DFT results

- CF4 (C2/c): r2SCAN+rVV10 unit cell volume 238.0 Å³, number of atoms in the cell 20
- Fe2HfSn (Fm-3m): r²SCAN unit cell volume 250.1 Å³, number of formula units Z 4
- orthorhombic HfNSc₂ (Immm, no. 71): PET-OMAD-S (machine-learned potential) unit cell volume 139.2 Å³, number of formula units Z 2
- rhombohedral BrCa₂N (R3m, no. 160): GGA-PBEsol unit cell volume (hexagonal axes) 239.6 Å³, number of formula units Z 3